DFT results

Crystal, Symmetry, Functional, Calculated smallest valence-to-conduction band separation at the same k-point [eV]
Sr₈As₅I, I-4, HSE06 hybrid DFT, 2.13